DFT (r2SCAN) run on monoclinic bismuth scandium telluride (BiSc6Te3) in P2_1/m, #11 finished: unit-cell volume (Z = 2) = 512.0 Å³
r²SCAN+U run on orthorhombic sodium lead nickel fluoride (Na2PbNiF8) in Cmmm, #65 finished: unit-cell volume = 334.1 Å³, number of formula units Z = 2, volume per atom = 13.92 Å³
DFT (PBEsol) run on AgCd2AlTe4 in Pmm2 finished: unit-cell volume (Z = 1) = 257.7 Å³
r²SCAN+rVV10 run on La2Co2ZnCd in P-3m1 (remark: doubtful: a missing or small moment may come from starting with too little spin, or none) finished: unit-cell volume = 257.1 Å³, number of formula units Z = 2
DFT (PBEsol) run on orthorhombic lanthanum platinum palladium phosphide (La2PtPdP2) in Amm2, #38 finished: unit-cell volume (12 atoms) = 245.7 Å³
r²SCAN+rVV10 run on monoclinic SnOS in P2_1/c, #14 finished: unit-cell volume (12 atoms) = 214.0 Å³
OFR2 run on monoclinic ordered Cs1.5Rb0.5AuAs0.5P0.5 in Pm, #6 finished: unit-cell volume (8 atoms) = 269.3 Å³
DFT (r2SCAN) run on FeSi-type RuSi finished: unit-cell volume = 104.4 Å³, number of formula units Z = 4
PBE+D3(BJ) run on orthorhombic calcium oxide (CaO3) in Pmm2, #25 finished: unit-cell volume = 43.96 Å³, number of atoms in the cell = 4
HSE06+D3 run on trigonal Ba3Bi2TeO9 in P-3c1, #165 finished: unit-cell volume = 477.6 Å³, number of atoms in the cell = 30, volume per atom = 15.92 Å³
r²SCAN+SOC run on orthorhombic Ca3Nb3Ir6Al2Zn in F222, #22 finished: unit-cell volume (Z = 4) = 1151 Å³
DFT (PBEsol) run on orthorhombic V6MnCo intermetallic in Cmmm, #65 finished: unit-cell volume (Z = 6) = 576.1 Å³
DFT (r2SCAN) run on tetragonal magnesium tin nitride (Mg4Sn2N) in I4_1/amd, #141 finished: unit-cell volume = 521.4 Å³, number of formula units Z = 4
DFT (PBEsol) run on trigonal CoNi3SiGe in P3m1, #156 finished: unit-cell volume (Z = 1) = 65.55 Å³, volume per atom = 10.92 Å³
r²SCAN+rVV10 run on Cs2Ca2BrCl5 in I4/mmm finished: unit-cell volume (20 atoms) = 634.6 Å³
DFT (r2SCAN) run on tetragonal strontium hafnium nitride (SrHfN2) in P4/nmm, #129 finished: unit-cell volume (8 atoms) = 133.4 Å³
PET-OMat-S (machine-learned potential) run on rhombohedral Al5P2AsSb2 in R3m, #160 finished: unit-cell volume (hexagonal axes) = 746.7 Å³, number of formula units Z = 3
hybrid DFT (HSE06) run on W2NbCN2 in Imm2 finished: unit-cell volume = 263.9 Å³, number of formula units Z = 4
DFT-LDA run on Li4Ba2AsP3 in Amm2 finished: unit-cell volume = 383.6 Å³, number of atoms in the cell = 20
PBEsol+U run on tetragonal barium gold oxide (BaAu2O2) in I4_1/amd, #141 finished: unit-cell volume (Z = 4) = 370.1 Å³, volume per atom = 18.50 Å³
r²SCAN+U run on monoclinic iridium vanadium oxide (IrVO5) in C2/c, #15 finished: unit-cell volume (28 atoms) = 366.5 Å³
PET-OMat-S (machine-learned potential) run on CoNi2Sn in P4/mmm finished: unit-cell volume = 51.52 Å³, number of formula units Z = 1
DFT (r2SCAN) run on rhombohedral rubidium tantalum fluoride (RbTaF6) in R-3, #148 finished: unit-cell volume (hexagonal axes) = 389.5 Å³, number of formula units Z = 3, volume per atom = 16.23 Å³
revPBE run on InGa in R-3m finished: unit-cell volume (hexagonal axes) = 144.9 Å³, number of formula units Z = 3
r²SCAN+rVV10 run on rhombohedral sodium yttrium sulfide (NaYS2) in R-3m, #166 finished: unit-cell volume (hexagonal axes, Z = 3) = 267.8 Å³
r²SCAN+rVV10 run on orthorhombic potassium bismuth fluoride (KBiF6) in Pmn2_1, #31 finished: unit-cell volume = 276.0 Å³, number of formula units Z = 2
DFT-LDA run on RhIrAl2 in P4/mmm finished: unit-cell volume = 51.93 Å³, number of formula units Z = 1, volume per atom = 12.98 Å³
r²SCAN+rVV10 run on monoclinic rubidium thallium uranium telluride (RbTl3U2Te6) in C2/m, #12 finished: unit-cell volume = 889.7 Å³, number of atoms in the cell = 24
DFT (r2SCAN) run on trigonal K2Pt(PO4)2 in P-3, #147 finished: unit-cell volume (Z = 1) = 187.8 Å³
WC run on rhombohedral lithium cobalt selenide (LiCoSe2) in R-3m, #166 finished: unit-cell volume (hexagonal axes) = 202.0 Å³, number of atoms in the cell = 12, volume per atom = 16.83 Å³
MACE-MPA-0 (machine-learned potential) run on orthorhombic barium copper gold arsenide (Ba4CuAu3As4) in Imm2, #44 finished: unit-cell volume (Z = 2) = 662.5 Å³
MACE-MPA-0+D3(BJ) (machine-learned potential) run on monoclinic BaOCl in C2/m, #12 finished: unit-cell volume = 293.7 Å³, number of formula units Z = 4, volume per atom = 24.48 Å³